First-principles data

Compound & Symmetry & Theory & Remark & Result \\
\hline
KNaCuSi4O10 & P-1 & r²SCAN+U & - & conventional cell volume (34 atoms) 454.6 Å³ \\
lanthanum lead oxide LaPb₃O & P4/nmm, No. 129 & DFT (r2SCAN) & - & volume of the conventional unit cell 272.0 Å³; number of atoms in the cell 10; volume per atom 27.20 Å³ \\
platinum aluminum oxide Pt₇Al₃O₆ & P3̄m1, No. 164 & DFT (r2SCAN) & - & unit cell volume 185.9 Å³; number of formula units Z 1; volume per atom 11.62 Å³ \\
silver molybdenum oxide AgMo₃O₁₀ & P2/c, No. 13 & r²SCAN+U & - & conventional cell volume 384.2 Å³; number of atoms in the cell 28 \\
HfZrTi2O8 & Pm & DFT-PBEsol & - & cell volume V 127.4 Å³; number of formula units Z 1; volume per atom 10.62 Å³ \\
titanium cobalt iridium arsenide Ti₄Co₃IrAs₄ & P4̄3m, No. 215 & DFT (r2SCAN) & - & unit cell volume 181.5 Å³; number of atoms in the cell 12 \\
RuCo2NiSi8 & P2/m & MACE-MPA-0 (machine-learned potential) & - & cell volume V (Z = 1) 163.4 Å³ \\
Ca₇BeGe₁₆O₄₀ & Cm, No. 8 & r²SCANh & - & volume of the conventional unit cell (128 atoms) 1370 Å³ \\
YCoSi & P4/nmm & DFT (r2SCAN) & - & volume of the unit cell (6 atoms) 104.0 Å³ \\
Sr₂CoSbO₆ & P1̄, No. 2 & r²SCAN+U & - & volume of the unit cell 123.8 Å³; number of atoms in the cell 10 \\
Hf₃NbCo₈ intermetallic & R3m, No. 160 & DFT (r2SCAN) & - & unit cell volume (hexagonal axes) 484.6 Å³; number of atoms in the cell 36 \\
strontium bismuth nitride Sr₃BiN & P6₃/mmc, No. 194 & DFT (r2SCAN) & - & volume of the conventional unit cell 296.6 Å³; number of formula units Z 2 \\
Ba2SeH2 & P-3m1 & optB88-vdW & - & cell volume 136.6 Å³; number of formula units Z 1; volume per atom 27.31 Å³ \\
Sr₂Cd(PO₄)₂ & R3, No. 146 & DFT (r2SCAN) & - & volume of the conventional unit cell (hexagonal axes) 480.5 Å³; number of formula units Z 3 \\
barium calcium zirconium oxide BaCa₃Zr₄O₁₂ & P4̄2m, No. 111 & DFT (LDA) & - & volume of the conventional unit cell 262.0 Å³; number of formula units Z 1; volume per atom 13.10 Å³ \\
Ba₄AsO₆ & R3̄c, No. 167 & HSE12s+SOC & - & unit-cell volume (hexagonal axes, Z = 6) 1173 Å³ \\
Y₂ScRu intermetallic & Imm2, No. 44 & DFT (r2SCAN) & - & volume of the conventional unit cell (Z = 2) 194.0 Å³ \\
L21 MnRu₂Sn & - & HISS & not the ground state & volume of the conventional unit cell (Z = 4) 239.6 Å³ \\
NiInSn & Ima2 & DFT (r2SCAN) & - & unit cell volume (Z = 4) 221.4 Å³ \\
hafnium tungsten silicide HfW₂Si₆ & C222, No. 21 & vdW-DF-C09 & - & volume of the unit cell (Z = 2) 257.5 Å³ \\
vacancy-ordered double perovskite rubidium hexabromoplatinate(IV) & - & DFT (r2SCAN) & - & unit cell volume 1165 Å³; number of atoms in the cell 36; volume per atom 32.35 Å³ \\
aluminum orthoarsenate (AlAsO₄) & Cmmm, No. 65 & DFT-PBE & - & volume of the unit cell 111.8 Å³; number of formula units Z 2 \\
barium tin zinc antimonide BaSnZnSb₂ & Cmc2₁, No. 36 & HSE03 & - & volume of the conventional unit cell 633.4 Å³; number of atoms in the cell 20 \\
cadmium metavanadate (CdV₂O₆) & C2/m, No. 12 & DFT-PBE & - & unit cell volume 266.3 Å³; number of atoms in the cell 18; volume per atom 14.79 Å³ \\